cuprous sulfate (Cu$_2$SO$_4$) [Fddd] (temperature: 600, bands: hse06, carriers: holes, doping: 19) was studied in phonons at Γ and the response to a field (r²SCAN+U), where its static relative permittivity supplied to AMSET equals 8.5 and its effective polar-optical-phonon (POP) energy equals 31 meV.